DFT results

Within band alignment in G0W0 (on r²SCAN's bands), the (001) surface of Al7RbO2N6 [I-4m2, No. 119] is found to have a surface ionisation energy by G0W0 at the most stable face of 2.31 eV and a surface electron affinity by G0W0 of -3.42 eV.